We ran r2SCAN on K2Ge2O5 [P-43m] and found that its formation energy from the elements is -1.8 eV/atom.
We ran r2SCAN on RaTiO₃ (radium titanium oxide) [No. 20] and found that its formation energy from the elements is -3.3 eV/atom.